Computed values

cubic Ge(110) on cubic SiGe(110); DFT-HSE06 (remark: not checked against measurements); valence band offset (Ge relative to SiGe): 0.39 eV; conduction band offset (Ge relative to SiGe): 0.08 eV
yttrium nickel borocarbide (I4/mmm); DFT-r2SCAN; one-dimensional rms displacement of Y atoms at 0 K: 0.036 Å; one-dimensional rms displacement of Ni atoms at 0 K: 0.039 Å; one-dimensional rms displacement of B atoms at 0 K: 0.060 Å; one-dimensional rms displacement of C atoms at 0 K: 0.055 Å
RuAsTe (P21/c), interstitial H; r2SCAN with HSE06 band edges; (+/0) CTL above the VBM: 1.62 eV; (+/0) CTL below the CBM: 0.02 eV
Ba2PuZrO6 (Fm-3m); DFT-r2SCAN; magnetic moment: 0.00 μ_B/atom
lanthanum oxide, vacancy-mediated Mg diffusion on the La sublattice, hexagonal, 4- charge state; DFT-r2SCAN (remark: The guest and the vacancy have formal charges of one sign, so they may repel, and be kept together only by the definition; this method missed its lab check); diffusion barrier in the (0 0 1) plane: 1.43 eV
LiYAl4 (P-3m1); PET-OMat-S (machine-learned potential); elastic stiffness constant C44: 26.39 GPa; Poisson's ratio νH in the Hill approximation: 0.257; polycrystalline longitudinal sound velocity: 6.241 km/s; vt (polycrystal): 3.570 km/s; Debye temperature derived from elastic moduli: 439.1 K
Rb2ThBr4Cl2 (C2/m); DFT-HSE06; calculated smallest direct gap: 5.36 eV; calculated SOC-corrected band gap: 5.31 eV; calculated minimum direct band gap with spin-orbit coupling: 5.31 eV
V3Al (P4/mmm), Cr replacing vanadium (9-fold site), sublattice concentration 1/24; DFT-r2SCAN; substitution energy E_sub: 0.65 eV
Mg2VCl6 (C2/m); Boltzmann equation in r2SCAN+U+rVV10 (remark: without scattering by spins); minimum over directions of the lattice thermal conductivity κl at 300 K from Boltzmann transport using r2SCAN with a Hubbard U correction: 1.19 W/mK; r2SCAN+U BTE lattice thermal conductivity κ_lat at 300 K, averaged over x, y and z: 7.25 W/mK
ScSeS (P-1); DFT-r2SCAN; single-crystal elastic constant C11: 98.2 GPa; single-crystal elastic constant C12: 25.6 GPa; single-crystal elastic constant C13: 38.1 GPa; single-crystal elastic constant C22: 131 GPa; single-crystal elastic constant C23: 30.4 GPa; single-crystal elastic constant C33: 110 GPa
Sn5Te7 (P-3m1), Sn_Te + Te_Sn antisite pair, charge: 0; r2SCAN+rVV10; site-exchange energy for two neighboring atoms: 1.15 eV
AuGeSb (P213); DFT-HSE06 (remark: doubtful); density of states within about 0.4 eV of the Fermi energy: 0.286 states/eV per atom
Na3Cd2AsO6 (C2/m), Cd vacancy, at the defect's most favorable μ limit; r2SCAN with HSE06 band edges; defect formation energy with EF halfway between the VBM and CBM: 2.54 eV
Hf6RuIn2 (P-62m); DFT-r2SCAN; reflectivity for light of wavelength 450 nm: 47 %; reflectivity for light of wavelength 550 nm: 47 %; reflectivity for light of wavelength 633 nm: 47 %; reflectivity for light of wavelength 650 nm: 49 %
K2Ti2Sn2O7 (P-3m1); DFT-r2SCAN; atomic volume: 18.2 Å^3/atom
Cu2Al2Te3Se (C2); r2SCAN+rVV10; me* (DOS): 0.19 mₑ; 300 K effective density of conduction-band states NC: 2.1e+18 cm^-3; energy separation between the two lowest conduction bands: 0.52 eV; hole effective mass: 0.54 mₑ; effective hole mass for density of states calculations: 0.69 mₑ; effective density of states at the valence band edge at 300 K: 1.4e+19 cm^-3
RuOI2 (Immm); r2SCAN+rVV10; magnetic moment: 0.00 μ_B/atom
MgAg2SiSe4 (Pmn21); DFT-HSE06; calculated lowest direct bandgap: 1.929 eV; harmonic mean of the directional hole effective masses: 0.873 mₑ; isotropic shear modulus μ (Hill approximation): 15.48 GPa; Young's modulus (Voigt–Reuss–Hill average): 41.93 GPa; Poisson's ratio νH in the Hill approximation: 0.354; polycrystalline longitudinal sound velocity: 3.789 km/s
MgHf4SnC2 (P-6m2); DFT-r2SCAN; wavelength of the reflectance dip: 750 nm; dip reflectivity R_dip: 50 %
BaRhZn2 (R3m); DFT-r2SCAN; single-crystal elastic constant C11: 106 GPa; single-crystal elastic constant C12: 62.8 GPa; single-crystal elastic constant C13: 25.2 GPa; single-crystal elastic constant C33: 85.6 GPa; single-crystal elastic constant C44: 10.7 GPa; single-crystal elastic constant C14: -1.1 GPa
LiBa2ReN4 (P21/m), H in an interstitial position, at the defect's most favorable μ limit; r2SCAN with HSE06 band edges (remark: further charges may be stable); defect formation energy of the +1 charge state for EF at the valence band edge: -0.95 eV; defect formation energy of the -1 charge state for EF at the valence band edge: 3.64 eV
potassium bismuth tungstate (C2/c), temperature: 300 K; DFT-r2SCAN; a-axis κph within one 100 nm crystallite: 1.4 W/mK; single-grain lattice thermal conductivity κl (b axis, 100 nm grain): 0.98 W/mK; lattice contribution to the thermal conductivity along c within one grain of size 100 nm: 1.8 W/mK
Ca4SiN4 (P21/c), Si vacancy, in the growth that favours it most; r2SCAN with HSE06 band edges; defect formation energy of the +4 charge state for EF at the valence band edge: 0.62 eV; defect formation energy of the +3 charge state for EF at the valence band edge: 0.98 eV; defect formation energy of the +2 charge state for EF at the valence band edge: 1.66 eV; defect formation energy of the +1 charge state for EF at the valence band edge: 2.94 eV; defect formation energy of the -1 charge state for EF at the valence band edge: 6.00 eV; defect formation energy of the -2 charge state for EF at the valence band edge: 8.12 eV
Te3Br (P-1); r2SCAN+rVV10 shifted to the HSE06 gap; calculated blueshift of the absorption onset from the bandgap: 0.26 eV; E_onset (direct absorption, α = 10/μm): 1.81 eV; absorption coefficient at 589 nm from direct transitions: 33 per μm; theoretical maximum power conversion efficiency of a 0.5 μm thick solar cell from direct absorption: 25.8 %